Compound & Space group & System & Theory & Result \\
\hline
Ba2RhZnN & P21/m & - & r2SCAN+rVV10 & absorptance averaged over the solar spectrum in the opaque limit 59 %; visible light transmittance of a 10 nm film 40 %; hyperbolic bandwidth 0.00 eV; avg. Im ε_inter for λ from 800 to 2500 nm 11 \\
Rb3NiPu2O9 & P-3m1 & - & HSE06 & maximum magnitude of the atomic-sphere moment μ(Pu) 2.36 Bohr magnetons; maximum magnitude of the atomic-sphere moment μ(Ni) 1.68 Bohr magnetons; maximum magnitude of the atomic-sphere moment μ(O) 0.32 Bohr magnetons \\
Sr2Zn4In3Al & P-4m2 & - & r²SCAN & Im ε_inter at ħω = 0.5 eV 33; Im ε_inter at ħω = 0.75 eV 26; Im ε_inter at ħω = 1 eV 18; Im ε_inter at ħω = 1.25 eV 15; Im ε_inter at ħω = 1.5 eV 16; Im ε_inter at ħω = 2 eV 22 \\
ScZrAl2 & Pmmm & - & r²SCAN & absorption cross section per particle volume (C_abs/V) for a small sphere immersed in water, 400 to 700 nm 16 μm²/μm³; absorption cross section per particle volume (C_abs/V) for a small sphere immersed in water, 700 to 1350 nm 6.3 μm²/μm³ \\
BaSrCa2Te4 & P2/m & - & r2SCAN+rVV10 & elastic tensor component C46 10.1 GPa \\
Co3NiCu10 & C2 & - & MACE-MPA-0 (machine-learned potential) & volume per atom 11.7 Å^3/atom \\
In3P2Sb & Cm & - & PET-MAD-S 1.6+D3(BJ) (machine-learned potential) & S-wave velocity of the polycrystalline material 2.220 km/s; ΘD (elastic) 242.9 K \\
FeV2S6 & C2/m & uniaxially strained by -1% along [010] & PBEsol+DMFT & largest screened d-shell local moment in the paramagnetic phase 0.309 Bohr magnetons; largest instantaneous d-electron local moment 1.766 Bohr magnetons; mass enhancement m*/m 1.223 \\